DFT results

crystal & space group & method & refractive index at 589 nm (at 7° from a) & refractive index at 589 nm (nearly perpendicular to the ab plane) & refractive index at 589 nm (along b) \\
\hline
monoclinic MnNa$_{2}$SSe$_{2}$ & #12 & r2SCAN shifted to the HSE06 gap & 2.67 & 2.99 & 3.26 \\